Task: estimate the HSE result for AgMg6Zn in No. 139.
Answer: computed VBM–CBM gap 0.00 eV

Q: What does HSE give for HgNa2S4Si in No. 121?
A: The wavenumber of the lowest-lying optical phonon at the Brillouin zone centre (negative if imaginary) is 50.10 cm-1.

Task: estimate the r²SCAN result for the (0001) surface of Ti2Al3C4 in P63/mmc.
Answer: surface energy γ 1.55 J m⁻²

Q: What does r²SCAN give for the (0001) face of CLa2 in No. 166?
A: The E_vac − EF is 3.41 eV.

Task: estimate the r²SCAN result for HLiO7SrTa2 in No. 40.
Answer: effective mass of electrons 0.47 mₑ

Task: estimate the r²SCAN result for bismuth pyrotitanate in No. 227.
Answer: hull distance 56 meV/atom, cohesive energy 5.45 eV atom⁻¹, crystal density 7.56 g/cc and formation enthalpy with spin-orbit coupling -2.280 eV atom⁻¹

Task: estimate the r²SCAN result for MgYCu2 in P63/mmc (at 10 GPa).
Answer: volume 16.7 Å³/atom

Q: What does r²SCAN give for MgPt15Zn4 in No. 123?
A: The optical absorption per unit volume of a small spherical particle in water between 400 and 700 nm is 14 μm²/μm³ and the optical absorption per unit volume of a small spherical particle in water between 700 and 1350 nm is 3.8 μm²/μm³.